DFT results

Task: estimate the DFT-r2SCAN result for Sr₂Ag₅Ga₂ [P4/mmm, No. 123].
Answer: E_hull 120 meV atom⁻¹, cohesive energy 2.83 eV/atom, DOS at the Fermi level 0.41 per eV per atom, band value of the electronic specific heat coefficient 8.73 mJ/(mol K²) and mass density 7.08 g cm⁻³

Task: estimate the DFT-r2SCAN result for Nb₅MoSb₂ [P4̄m2, No. 115].
Answer: E_hull 0.0 meV atom⁻¹, cohesive energy 5.68 eV/atom, DOS at the Fermi level 0.38 per eV per atom, band value of the electronic specific heat coefficient 7.12 mJ/(mol K²), mass density 9.26 g cm⁻³ and formation energy with SOC -0.320 eV/atom

Task: estimate the DFT-r2SCAN result for BaCo2GeAs [I4mm].
Answer: E_hull 90 meV atom⁻¹, cohesive energy 4.13 eV/atom, DOS at the Fermi level 0.50 per eV per atom, band value of the electronic specific heat coefficient 5.90 mJ/(mol K²) and mass density 6.71 g cm⁻³

Q: What does DFT-r2SCAN give for Zr₃Pd₄In₂ [P3̄m1, No. 164]?
A: The E_hull is 68 meV atom⁻¹, the cohesive energy is 4.92 eV/atom, the DOS at the Fermi level is 0.48 per eV per atom, the band value of the electronic specific heat coefficient is 10.26 mJ/(mol K²) and the mass density is 9.35 g cm⁻³.

Task: estimate the DFT-r2SCAN result for La₂Y₃Ag₃ [Immm, No. 71].
Answer: E_hull 53 meV atom⁻¹, cohesive energy 3.79 eV/atom, DOS at the Fermi level 1.17 per eV per atom, band value of the electronic specific heat coefficient 22.16 mJ/(mol K²) and mass density 6.64 g cm⁻³

Task: estimate the r2SCAN+rVV10 result for Co2PtNb4Se12 [C2/m].
Answer: E_hull 0.0 meV atom⁻¹, cohesive energy 4.77 eV/atom, DOS at the Fermi level 0.15 per eV per atom, band value of the electronic specific heat coefficient 6.6 mJ/(mol K²), mass density 6.69 g cm⁻³ and formation energy with SOC -0.792 eV/atom

Q: What does DFT-r2SCAN give for Sr2GaAsN [P21/m]?
A: The E_hull is 115 meV atom⁻¹, the cohesive energy is 3.73 eV/atom, the DOS at the Fermi level is 0.25 per eV per atom, the band value of the electronic specific heat coefficient is 2.95 mJ/(mol K²) and the mass density is 4.78 g cm⁻³.

Task: estimate the DFT-r2SCAN result for MgTi₃Pt₄ [Pmma, No. 51].
Answer: E_hull 44 meV atom⁻¹, cohesive energy 5.75 eV/atom, DOS at the Fermi level 0.55 per eV per atom, band value of the electronic specific heat coefficient 10.48 mJ/(mol K²), mass density 12.71 g cm⁻³ and formation energy with SOC -0.930 eV/atom

Q: What does DFT-r2SCAN give for YAl₅ [P6₃22, No. 182]?
A: The E_hull is 41 meV atom⁻¹, the cohesive energy is 3.95 eV/atom, the DOS at the Fermi level is 0.37 per eV per atom, the band value of the electronic specific heat coefficient is 5.28 mJ/(mol K²) and the mass density is 3.37 g cm⁻³.

Q: What does DFT-r2SCAN give for TiPd5Cu2 [I4/mmm]?
A: The E_hull is 0.0 meV atom⁻¹, the cohesive energy is 4.52 eV/atom, the DOS at the Fermi level is 0.28 per eV per atom, the band value of the electronic specific heat coefficient is 5.28 mJ/(mol K²) and the mass density is 10.47 g cm⁻³.

Q: What does DFT-r2SCAN give for ZrCo₈Zn₃ [P3m1, No. 156]?
A: The E_hull is 87 meV atom⁻¹, the cohesive energy is 4.02 eV/atom, the DOS at the Fermi level is 0.83 per eV per atom, the band value of the electronic specific heat coefficient is 23.4 mJ/(mol K²) and the mass density is 8.35 g cm⁻³.

Task: estimate the DFT-r2SCAN result for CaAgAs [P2₁/m, No. 11].
Answer: E_hull 8 meV atom⁻¹, cohesive energy 3.50 eV/atom, DOS at the Fermi level 0.001 per eV per atom, band value of the electronic specific heat coefficient 0.009 mJ/(mol K²) and mass density 5.76 g cm⁻³

Q: What does DFT-r2SCAN give for HfRhAuZn [I4̄m2, No. 119]?
A: The E_hull is 75 meV atom⁻¹, the cohesive energy is 4.79 eV/atom, the DOS at the Fermi level is 0.12 per eV per atom, the band value of the electronic specific heat coefficient is 1.12 mJ/(mol K²), the mass density is 14.08 g cm⁻³ and the formation energy with SOC is -0.634 eV/atom.

Q: What does DFT-r2SCAN give for Sc₄Mo₂C₃S₃ [C2/c, No. 15]?
A: The E_hull is 70 meV atom⁻¹, the cohesive energy is 6.16 eV/atom, the DOS at the Fermi level is 0.08 per eV per atom, the band value of the electronic specific heat coefficient is 2.3 mJ/(mol K²) and the mass density is 4.95 g cm⁻³.

Q: What does DFT-r2SCAN give for Mg₅Rh₂ [Ibam, No. 72]?
A: The E_hull is 49 meV atom⁻¹, the cohesive energy is 3.11 eV/atom, the DOS at the Fermi level is 0.37 per eV per atom, the band value of the electronic specific heat coefficient is 6.16 mJ/(mol K²) and the mass density is 4.39 g cm⁻³.

Task: estimate the DFT-r2SCAN result for Y₆SbP₂Se₃ [C2/m, No. 12].
Answer: E_hull 25 meV atom⁻¹, cohesive energy 5.39 eV/atom, DOS at the Fermi level 0.31 per eV per atom, band value of the electronic specific heat coefficient 8.9 mJ/(mol K²), mass density 5.35 g cm⁻³ and formation energy with SOC -1.917 eV/atom

Q: What does r2SCAN+rVV10 give for YbZn₂Sb₂ [P3̄m1, No. 164]?
A: The E_hull is 0.0 meV atom⁻¹, the cohesive energy is 2.77 eV/atom, the DOS at the Fermi level is 0.23 per eV per atom, the band value of the electronic specific heat coefficient is 2.75 mJ/(mol K²), the mass density is 7.40 g cm⁻³ and the formation energy with SOC is -0.524 eV/atom.

Q: What does DFT-r2SCAN give for AuAsO₃ [C2/m, No. 12]?
A: The E_hull is 57 meV atom⁻¹, the cohesive energy is 3.79 eV/atom, the DOS at the Fermi level is 0.03 per eV per atom, the band value of the electronic specific heat coefficient is 0.35 mJ/(mol K²), the mass density is 8.29 g cm⁻³ and the formation energy with SOC is -0.824 eV/atom.

Task: estimate the DFT-r2SCAN result for TiIr₂Cu [P4/mmm, No. 123].
Answer: E_hull 76 meV atom⁻¹, cohesive energy 6.27 eV/atom, DOS at the Fermi level 0.76 per eV per atom, band value of the electronic specific heat coefficient 7.20 mJ/(mol K²), mass density 15.03 g cm⁻³ and formation energy with SOC -0.562 eV/atom

Task: estimate the DFT-r2SCAN result for rock-salt indium monoselenide (InSe).
Answer: E_hull 134 meV atom⁻¹, cohesive energy 3.01 eV/atom, DOS at the Fermi level 0.51 per eV per atom, band value of the electronic specific heat coefficient 2.40 mJ/(mol K²) and mass density 6.39 g cm⁻³
Measurements on InSe (phase not stated) find a density of 5.55 g/cm³.

Q: What does DFT-r2SCAN give for Mg3Zr2Ga3 [Pmmm]?
A: The E_hull is 24 meV atom⁻¹, the cohesive energy is 3.53 eV/atom, the DOS at the Fermi level is 0.34 per eV per atom, the band value of the electronic specific heat coefficient is 6.32 mJ/(mol K²) and the mass density is 5.18 g cm⁻³.

Task: estimate the DFT-r2SCAN result for Zr₂NiIn₅ [P4₂/mnm, No. 136].
Answer: E_hull 0.0 meV atom⁻¹, cohesive energy 3.90 eV/atom, DOS at the Fermi level 0.36 per eV per atom, band value of the electronic specific heat coefficient 6.72 mJ/(mol K²) and mass density 7.90 g cm⁻³

Task: estimate the r2SCAN+rVV10 result for PdIrTe₆ [R3̄, No. 148].
Answer: E_hull 87 meV atom⁻¹, cohesive energy 3.57 eV/atom, DOS at the Fermi level 0.49 per eV per atom, band value of the electronic specific heat coefficient 9.28 mJ/(mol K²), mass density 8.74 g cm⁻³ and formation energy with SOC -0.184 eV/atom

Q: What does DFT-r2SCAN give for Ca₂Pd [I4/mcm, No. 140]?
A: The E_hull is 33 meV atom⁻¹, the cohesive energy is 3.26 eV/atom, the DOS at the Fermi level is 0.57 per eV per atom, the band value of the electronic specific heat coefficient is 4.05 mJ/(mol K²) and the mass density is 3.77 g cm⁻³.